Calculated properties

compound	space group	functional	remark	result
cesium magnesium tin telluride Cs2MgSnTe4	I-42m	rMS-RPBEl	-	conventional cell volume (16 atoms) 711.6 Å³
IrAu3Zn4	Pmm2	r²SCAN	-	conventional cell volume 120.6 Å³; number of formula units Z 1; volume per atom 15.07 Å³
barium gold tin germanide BaAuSnGe2	I4mm	r²SCAN	-	conventional cell volume 247.9 Å³; number of atoms in the cell 10; volume per atom 24.79 Å³
NaCuZrS3	Cmcm	GGA-PBE	-	conventional cell volume (24 atoms) 478.6 Å³
C16H22S8	P-1	r2SCAN+D3(BJ)	-	conventional cell volume 539.8 Å³; number of atoms in the cell 46
demicheleite-(I) (BiSI)	-	AM05	it relaxed far from the starting structure	conventional cell volume (12 atoms) 399.6 Å³
Mg8Pd2Sn intermetallic	C2/m	r²SCAN	-	conventional cell volume 468.4 Å³; number of atoms in the cell 22
Ag2HfGeO5	P41	r²SCAN	-	conventional cell volume (Z = 4) 514.1 Å³
Si5Ge6C	Pm	GGA-PBEsol	-	conventional cell volume (12 atoms) 234.6 Å³
barium lanthanum niobium oxide BaLaNb2O6	P4/mmm	r²SCAN	-	conventional cell volume (Z = 1) 135.7 Å³
BiSb3SeTe5	R3m	PET-MAD-S 1.6+D3(BJ) (machine-learned potential)	-	conventional cell volume (hexagonal axes) 970.4 Å³; number of formula units Z 3
ruthenium germanide RuGe	Pm-3m	GGA-PBE	-	conventional cell volume (2 atoms) 28.01 Å³
rock-salt ScSb	-	GGA-PBEsol	-	conventional cell volume 196.0 Å³; number of atoms in the cell 8
cadmium magnesium zinc telluride CdMgZn4Te6	Cm	SevenNet-l3i5+D3(BJ) (machine-learned potential)	-	conventional cell volume (Z = 2) 725.0 Å³; volume per atom 30.21 Å³
InGa2P3	P63mc	N12	-	conventional cell volume (12 atoms) 257.8 Å³
Zr2Sn3S3Se7	Cm	r2SCAN+D3(BJ)	-	conventional cell volume (Z = 2) 762.2 Å³; volume per atom 25.41 Å³
SnPbCl2I2	P-1	rVV10	doubtful: it relaxed to a cell whose proportions differ from the given one's by over 8%	conventional cell volume 426.5 Å³; number of formula units Z 2
TiAu4 intermetallic	I4/m	GGA-PBEsol	-	conventional cell volume (Z = 2) 164.9 Å³; volume per atom 16.49 Å³
GdTaO4	P2/c	r2SCAN+rVV10	-	conventional cell volume 149.9 Å³; number of atoms in the cell 12
La8AuTa7O32	P1	r²SCAN	-	conventional cell volume 657.1 Å³; number of atoms in the cell 48
gallium aluminum bromide GaAl2Br9	P-3m1	GGA-PBE	-	conventional cell volume (12 atoms) 404.1 Å³
Hf3S4Te2	P-3m1	rev-vdW-DF2	-	conventional cell volume 220.4 Å³; number of formula units Z 1
wurtzite GaAs	P63mc	WC	-	conventional cell volume 92.44 Å³; number of atoms in the cell 4; volume per atom 23.11 Å³
InBi intermetallic	P4/nmm	revPBE	-	conventional cell volume 126.8 Å³; number of atoms in the cell 4